La2TiAu4O2 (I4/mmm); r²SCAN+rVV10; total spin moment 0.00 μB per formula unit
trisodium phosphate (P213); r2SCAN meta-GGA; total spin moment 0.00 μB per formula unit